First-principles data

compound; space group; method; result
BaCo2Sn2; I4/mmm; r2SCAN+rVV10; "volume of the conventional unit cell 231.6 Å³; number of atoms in the cell 10"
Ti2P3; P63/mmc; r²SCAN; cell volume (Z = 2) 170.2 Å³
NbAl2C3; R3m; r2SCAN+rVV10; cell volume (hexagonal axes, 36 atoms) 430.2 Å³
Zr8C5N; Immm; r²SCAN; "unit cell volume 413.2 Å³; number of atoms in the cell 28; volume per atom 14.76 Å³"